Simulation summary

| Crystal | Space group | Functional | Computed band gap [eV] |
|---|---|---|---|
| rhombohedral HgZn2S3 | R3m, No. 160 | r2SCAN50 | 4.41 |
| tetragonal PdGaAl | I4mm, No. 107 | hybrid DFT (HSE06) | 0.00 |